- Cs2P2SO5 (space group Imm2, orthorhombic): HSE06 hybrid DFT cell volume (20 atoms) 504.0 Å³
- GaCa3N (space group Pm-3m, cubic): r2SCAN meta-GGA cell volume 114.2 Å³, number of formula units Z 1, volume per atom 22.85 Å³
- Fe4ZnMgO8 (space group R3m, rhombohedral): r²SCAN+U cell volume (hexagonal axes) 446.5 Å³, number of formula units Z 3
- Bi2AlMn4Sb2 (space group P42/m, tetragonal): r2SCAN meta-GGA cell volume 407.0 Å³, number of atoms in the cell 18
- PbMgCSe (space group R3m, rhombohedral): PET-OMat-S (machine-learned potential) cell volume (hexagonal axes, 12 atoms) 283.2 Å³, volume per atom 23.60 Å³
- Mo4Ta (space group I4/mmm, tetragonal): r2SCAN meta-GGA cell volume (Z = 2) 160.6 Å³, volume per atom 16.06 Å³
- ZrHfO2Se2 (space group Pmm2, orthorhombic): DFT (PBEsol) cell volume 117.2 Å³, number of formula units Z 1, volume per atom 19.53 Å³
- ZrHf (space group P-6m2, hexagonal): SevenNet-l3i5 (machine-learned potential) cell volume 46.04 Å³, number of formula units Z 1, volume per atom 23.02 Å³
- ZnWNb2 (space group P4/mmm, tetragonal): HSE06 hybrid DFT cell volume 65.75 Å³, number of formula units Z 1, volume per atom 16.44 Å³
- PtLaO3 (space group P21/c, monoclinic): r2SCAN meta-GGA cell volume (Z = 4) 271.6 Å³
- rhombohedral Sb2Te3 (space group R-3m): DFT-LDA cell volume (hexagonal axes, Z = 3) 470.3 Å³
- Zn3MgSe4 (space group P-43m, cubic): rev-vdW-DF2 cell volume 195.2 Å³, number of formula units Z 1, volume per atom 24.40 Å³
- SbAlB2P4 (space group Pm, monoclinic): r2SCAN meta-GGA cell volume (8 atoms) 133.7 Å³, volume per atom 16.71 Å³
- anatase titanium dioxide: DFT (PBE) cell volume 140.3 Å³, number of formula units Z 4
- Ca2SnO4 (space group Pbam): r2SCAN meta-GGA cell volume (Z = 2) 183.7 Å³
- fcc Ir (space group Fm-3m): DFT (PBE) cell volume (4 atoms) 58.11 Å³
- Al2In3NP4 (space group Cm, monoclinic): r2SCAN meta-GGA cell volume (20 atoms) 422.2 Å³, volume per atom 21.11 Å³
- calcium hexafluorozirconate (space group C2/m, monoclinic): HSE06 hybrid DFT cell volume 312.2 Å³, number of formula units Z 2, volume per atom 19.51 Å³
- GeH6C2P2O6 (space group P63): r²SCAN+rVV10 cell volume 379.1 Å³, number of formula units Z 2
- calcium indate (space group Fd-3m, cubic): HSE06 hybrid DFT cell volume 796.3 Å³, number of atoms in the cell 56, volume per atom 14.22 Å³
- AuSr2O2Br (space group R-3m, rhombohedral): vdW-DF2 cell volume (hexagonal axes) 448.2 Å³, number of atoms in the cell 18
- RhPdNb6 (space group Pm-3, cubic): r2SCAN meta-GGA cell volume 137.2 Å³, number of atoms in the cell 8
- Sc2Co2Ba4O11 (space group Cm, monoclinic): r²SCAN+U cell volume 575.7 Å³, number of formula units Z 2
- zircon (ZrSiO4): DFT (PBEsol) cell volume (Z = 4) 262.2 Å³
- lithium iodide (space group P63/mmc, hexagonal): r²SCAN+D3(BJ) cell volume 105.6 Å³, number of formula units Z 2
- BeMgS2 (space group Cm, monoclinic): r2SCAN meta-GGA cell volume 291.4 Å³, number of formula units Z 4
- Al4Ti3 (space group C2/m, monoclinic): DFT (PBE) cell volume 229.7 Å³, number of atoms in the cell 14
- antiperovskite Ca3NBi (space group Pm-3m, cubic): DFT (PBEsol) cell volume (Z = 1) 114.0 Å³, volume per atom 22.81 Å³
- NaCdSb (space group Pnma): r²SCAN+rVV10 cell volume 316.9 Å³, number of atoms in the cell 12
- ScBa2O3F (space group P4/nmm, tetragonal): r2SCAN meta-GGA cell volume (Z = 2) 234.3 Å³
- KYTe2O6 (space group Pnma, orthorhombic): BEEF-vdW cell volume (Z = 4) 756.4 Å³, volume per atom 18.91 Å³
- Al3CuP2Te2 (space group P-4m2, tetragonal): r2SCAN meta-GGA cell volume (8 atoms) 189.8 Å³, volume per atom 23.73 Å³